{"formula": "orthorhombic La3FeC3", "sg": "Cmcm, #63", "xc": "PBEsol+DMFT", "Sommerfeld coefficient γ [mJ/(mol K²)]": 14.308}
{"formula": "cubic Ca4As2Te", "sg": "Fd-3m, #227", "xc": "r2SCAN+rVV10", "C_V at 50 K [J/(mol K)]": 60.2, "C_V at 100 K [J/(mol K)]": 119.0, "C_V at 200 K [J/(mol K)]": 156.8, "C_V at 298 K [J/(mol K)]": 165.9, "C_V at 600 K [J/(mol K)]": 172.2, "C_V at 1000 K [J/(mol K)]": 173.6}
{"formula": "cubic MnNi3S4", "sg": "P-43m, #215", "xc": "PBEsol+DMFT", "Sommerfeld coefficient γ [mJ/(mol K²)]": 9.520}
{"formula": "rhombohedral SrCa2PdPt6B2", "sg": "R-3m, #166", "xc": "r2SCAN", "energy above the convex hull [meV per atom]": 15, "E_coh [eV per atom]": 5.56, "total DOS at the Fermi energy [per eV per atom]": 0.20, "bare electronic specific heat coefficient γ [mJ/(mol K²)]": 5.6, "theoretical density [g cm⁻³]": 12.07, "formation energy per atom including spin-orbit coupling [eV per atom]": -0.828}
{"formula": "orthorhombic NiSbAs", "sg": "Pmn2_1, #31", "xc": "PBEsol+DMFT", "Sommerfeld coefficient γ [mJ/(mol K²)]": 3.564}
{"formula": "tetragonal Rh9Ir2Zn", "sg": "P4/mmm, #123", "xc": "r2SCAN", "energy above the convex hull [meV per atom]": 25, "E_coh [eV per atom]": 5.45, "total DOS at the Fermi energy [per eV per atom]": 1.05, "bare electronic specific heat coefficient γ [mJ/(mol K²)]": 29.8, "theoretical density [g cm⁻³]": 13.82, "formation energy per atom including spin-orbit coupling [eV per atom]": -0.069}
{"formula": "orthorhombic MoF6", "xc": "r2SCAN+rVV10, harmonic, at constant volume", "molar heat capacity at constant volume at 298 K (harmonic, r²SCAN) [J/(mol K)]": 137.2}
{"formula": "tetragonal Ca2Pt3InGa4", "sg": "P-4m2, #115", "xc": "r2SCAN", "energy above the convex hull [meV per atom]": 51, "E_coh [eV per atom]": 4.31, "total DOS at the Fermi energy [per eV per atom]": 0.44, "bare electronic specific heat coefficient γ [mJ/(mol K²)]": 10.3, "theoretical density [g cm⁻³]": 8.99, "formation energy per atom including spin-orbit coupling [eV per atom]": -0.794}
{"formula": "trigonal Zr2In9", "sg": "P-3m1, #164", "xc": "r2SCAN", "energy above the convex hull [meV per atom]": 24, "E_coh [eV per atom]": 3.23, "total DOS at the Fermi energy [per eV per atom]": 0.48, "bare electronic specific heat coefficient γ [mJ/(mol K²)]": 12.3, "theoretical density [g cm⁻³]": 7.62}
{"formula": "tetragonal TaCl4F", "sg": "I-4, #82", "xc": "r2SCAN+rVV10", "C_V at 50 K [J/(mol K)]": 49.8, "C_V at 100 K [J/(mol K)]": 85.8, "C_V at 200 K [J/(mol K)]": 121.2, "C_V at 298 K [J/(mol K)]": 134.4, "C_V at 600 K [J/(mol K)]": 145.2, "C_V at 1000 K [J/(mol K)]": 148.2}
{"formula": "rhombohedral LaRh(BO3)2", "sg": "R-3, #148", "xc": "r2SCAN", "C_V at 50 K [J/(mol K)]": 27, "C_V at 100 K [J/(mol K)]": 67, "C_V at 200 K [J/(mol K)]": 123, "C_V at 298 K [J/(mol K)]": 158, "C_V at 600 K [J/(mol K)]": 212, "C_V at 1000 K [J/(mol K)]": 234}
{"formula": "rhombohedral WRu4NiAl2", "sg": "R-3m, #166", "xc": "PBEsol+DMFT", "Sommerfeld coefficient γ [mJ/(mol K²)]": 16.088}
{"formula": "monoclinic Zn2Ga2O5", "sg": "P2_1, #4", "xc": "PET-MAD, harmonic, on a structure that the potential relaxed and DFT didn't", "first phononic band gap edge ratio from a machine-learned interatomic potential (upper/lower, 1 when there is no gap)": 1.02, "zero-point energy from a machine-learned potential [meV per atom]": 65.6, "vibrational entropy at 298 K by a learned potential [J/(mol K)]": 170.1}
{"formula": "tetragonal Ce2MgCu2", "sg": "P4/mbm, #127", "xc": "r2SCAN", "energy above the convex hull [meV per atom]": 0.0, "E_coh [eV per atom]": 3.61, "total DOS at the Fermi energy [per eV per atom]": 0.97, "bare electronic specific heat coefficient γ [mJ/(mol K²)]": 11.45, "theoretical density [g cm⁻³]": 6.13}
{"formula": "orthorhombic CaFeGa4", "sg": "Pmma, #51", "xc": "r2SCAN", "energy above the convex hull [meV per atom]": 97, "E_coh [eV per atom]": 3.29, "total DOS at the Fermi energy [per eV per atom]": 0.29, "bare electronic specific heat coefficient γ [mJ/(mol K²)]": 4.14, "theoretical density [g cm⁻³]": 5.93}
{"formula": "tetragonal Cu2As", "sg": "P4/nmm, #129", "xc": "r2SCAN", "C_V at 50 K [J/(mol K)]": 29.1, "C_V at 100 K [J/(mol K)]": 54.9, "C_V at 200 K [J/(mol K)]": 68.7, "C_V at 298 K [J/(mol K)]": 72.0, "C_V at 600 K [J/(mol K)]": 74.1, "C_V at 1000 K [J/(mol K)]": 74.7}